Computed values

When SrSe$_3$ (Pc, monoclinic) is calculated with PET-OMAD-S (machine-learned potential), the bulk modulus is 30 GPa.
We ran r²SCAN on LaRu (Pnma, orthorhombic) and found that its colour CIELAB (L*) is 79, its colour CIELAB (a*) is 1, its colour CIELAB (b*) is -1 and its colour CIELAB (C*) is 1.
When MgSc2Au (Fm-3m) is calculated with HSE, the volume is 21 Å³ per atom.
We ran evGW0@PBEsol on Rh$_4$Bi$_4$Se$_3$S (R3, rhombohedral) ([11-20] axis strained uniaxially by +1.6%) and found that its computed band gap is 0.6 eV.
When SrCaCu$_2$Ga$_2$ (P-3m1, trigonal) is calculated with HSE, the density of states within about 0.2 eV of the Fermi level is 0.568 states/eV per atom.
When a vacancy on the Ag sublattice (VAg) in Sr$_2$YAg$_5$S$_6$ (C2/m, monoclinic) (Wyckoff position 4i (0.35, 0, 0.04)) is calculated with DD-RSH-CAM, the transition level above valence band (0/-1) is 0.06 eV and the transition level below conduction band (0/-1) is 2.70 eV.
We ran r2SCAN+rVV10 with HSE06 band edges on S on Cl's site in ICl3 (P21/c) (site 4e at 0.29 0.08 0.32) and found that its transition level above valence band (0/-1) is 1.65 eV and its transition level below conduction band (0/-1) is 1.24 eV.
We ran r2SCAN+rVV10 with HSE06 band edges on a vacancy on the Br sublattice (VBr) in C$_{28}$H$_{20}$Br$_2$HgN$_8$O$_2$ (P-1, triclinic) (assuming phase equilibrium with the bulk decomposition products) (remark: further charges may be stable) and found that its formation energy with Fermi level at valence band top (charge +1) is -0.86 eV, its formation energy with Fermi level at valence band top (charge 0) is 0.49 eV and its formation energy with Fermi level at valence band top (charge -1) is 1.65 eV.
As measured, NbN0.75 (alloy) has a resistivity of 109 μΩ cm (300 K). When gamma-Nb4N3 (I4/mmm) is calculated with r²SCAN, the resistivity at 300 K (a) is 33 μΩ cm and the resistivity at 300 K (c) is 44 μΩ cm.
We ran r2SCAN+U shifted to the HSE06 gap on CsRb5ZnFeO5 (Cm) and found that its computed onset above band gap is 0.21 eV, its onset of direct absorption at 10 per μm is 3.75 eV, its direct absorption at 589 nm is 0.00 per μm and its efficiency of an ideal solar cell 0.5 μm thick by direct absorption is 9.0 %.
We ran GGA-PBEsol on BaScCuSe3 (Cmcm) and found that its transverse speed of sound in a polycrystal is 2.372 km/s and its elastic Debye temperature is 275.6 K.
When Nd$_6$Mg$_{23}$C (Fm-3m, cubic) is calculated with r²SCAN, the elastic constant (C11) is 63.8 GPa, the elastic constant (C12) is 31.9 GPa and the elastic constant (C44) is 36.1 GPa.
We ran GGA-PBEsol on NaPdAu$_3$C$_6$N$_6$ (P312, trigonal) (at a pressure of 12 GPa) and found that its volume is 13 Å³ per atom.
We ran r2SCAN+rVV10 on KIn$_4$As$_3$Se$_2$ (P-4m2, tetragonal) (elements: metals) and found that its energy of the cheapest swap of two unlike atoms is 2.94 eV.
We ran HSE on an Al–F defect pair (AlSi–FO) in hafnon (hafnium silicate) (remark: Al_Si–F_O(-2) has rearranged away from the named sites; the host may rearrange around Al_Si–F_O(-2); the host may rearrange around F_O(-1)) and found that its binding energy (positive if they attract) (Al_Si(-1) + F_O(-1) → Al_Si–F_O(-2)) is -0.73 eV.
When As substituting for Se (site 1 of 2) in Ag2Ga2Se3Po (C2) (1 in 12) is calculated with DD-RSH-CAM, the computed gap between filled and empty levels is 0.000 eV and the largest spin moment on one atom is 0.252 μB.